DFT results

the Bethe-Salpeter equation for an X-ray absorption spectrum (on r²SCAN's bands) gives 2H-silver cobalt oxide [P6<sub>3</sub>/mmc, hexagonal] a σ<sub>abs</sub> at the first O K-edge XAS peak (BSE) of 3.68 Mb.

r²SCAN+U+rVV10 gives WBrCl3 [P-1] a total magnetic moment per atom of 0.00 μB per atom.